DFT results

r2SCAN gives Ba3InNb2O9 in P-3m1 a plasma frequency of 1.76 eV, a rms Fermi velocity of 3.03 ×10⁵ m/s, a resistivity times mean free path of 48.8 ×10⁻¹⁶ Ω m², a lowest plasma frequency of 0.14 eV, a highest plasma frequency of 2.15 eV and a resistivity times mean free path along best axis of 32.6 ×10⁻¹⁶ Ω m².
r2SCAN predicts that NpEuN3 in Imma, No. 74 has a plasma frequency of 1.38 eV, a rms Fermi velocity of 0.98 ×10⁵ m/s, a resistivity times mean free path of 29.6 ×10⁻¹⁶ Ω m², a lowest plasma frequency of 1.20 eV, a highest plasma frequency of 1.62 eV and a resistivity times mean free path along best axis of 21.3 ×10⁻¹⁶ Ω m².